First-principles data

| Compound | Space group | System | Functional | Remark | Result |
|---|---|---|---|---|---|
| monoclinic Fr3CuAg2Bi2 | C2/m | C2/m ordering, 33% unlike pairs | HSE06 hybrid DFT | - | calculated bandgap 1.45 eV |
| tetragonal ScNi2Ge2Si | I4/mmm | - | r2SCAN meta-GGA | - | average volume per atom 15.0 Å3/atom |
| RhCu5Au2 | I4/mmm | - | r2SCAN meta-GGA | - | 400–700 nm absorption cross section per volume of a sphere in water in the small-particle limit 18 μm²/μm³; 700–1350 nm absorption cross section per volume of a sphere in water in the small-particle limit 3.0 μm²/μm³ |
| orthorhombic La2AuGa | Amm2 | - | r2SCAN meta-GGA | - | ħω_p 2.90 eV; v_F,rms 3.39 ×10⁵ m/s; figure of merit ρ_0λ 21.7 ×10⁻¹⁶ Ω m²; minimum plasma energy ħω_p 2.24 eV; maximum Drude plasma frequency 3.70 eV; resistivity–mean free path product along the best axis 14.2 ×10⁻¹⁶ Ω m² |
| orthorhombic Sr2Pd5In4 | Fmmm | - | r2SCAN meta-GGA | - | reflectance at a wavelength of 450 nm 49 %; reflectance at a wavelength of 550 nm 58 %; reflectance at a wavelength of 633 nm 63 %; reflectance at a wavelength of 650 nm 63 % |
| Hf5Te4(110)/SiO2(100) [I-42d] | - | - | r²SCAN+rVV10 with HSE06 band edges | this method failed a lab check: a barrier's change between two metals on one substrate | n-SBH 3.12 eV; p-SBH 4.70 eV |
| orthorhombic SiCN2 | Pmn21 | - | r2SCAN meta-GGA | - | frequency of the lowest Γ-point optical mode (negative values denote imaginary frequencies) 161.8 cm-1; one-third of the trace of the high-frequency dielectric tensor 5.136; directionally averaged long-wavelength refractive index 2.266 |
| (10-10) hexagonal Y3RhGa3Sn2 surface | P-62m | d_slab = 12.4 Å | DFT (PBEsol) | - | mean density of states in a window of roughly ±0.2 eV centred on E_F 0.517 states/eV per atom |